Simulation summary

[phonons alone in r2SCAN, at 300 K] L12 ScGa₃: r2SCAN electron mean free path at room temperature, including any spin-orbit correction = 8.2 nm, ρ_ph(300 K) from r2SCAN with any SOC correction = 12.63 μΩ-cm
[the Boltzmann equation for a metal (on r2SCAN's electron-phonon coupling, with PBEsol's spin-orbit correction)] Lu2ZnN (space group Cmcm): r2SCAN electron mean free path at room temperature, including any spin-orbit correction = 5.6 nm, ρ_ph(300 K) from r2SCAN with any SOC correction = 46.16 μΩ-cm, 300 K resistivity of 8-nm-wide square nanowires from r2SCAN, corrected for spin-orbit interaction where applicable = 26.7 μΩ-cm, τ_Drude (300 K, r2SCAN, SOC-corrected where applicable) = 11.3 fs, electrical resistivity anisotropy ratio (max/min) = 10.58, electron-phonon resistivity at room temperature along the direction of highest conductivity = 20.19 μΩ-cm
[phonons alone in r2SCAN, at 300 K] vanadium hemicarbide (V₂C) (space group P-3m1): r2SCAN electron mean free path at room temperature, including any spin-orbit correction = 10.5 nm, electron-phonon resistivity ρ_e-ph at room temperature = 24.18 μΩ-cm
[phonons alone in r2SCAN, at 300 K] Mo₃B₄ (space group Immm): r2SCAN electron mean free path at room temperature, including any spin-orbit correction = 3.8 nm, ρ_ph(300 K) from r2SCAN with any SOC correction = 23.66 μΩ-cm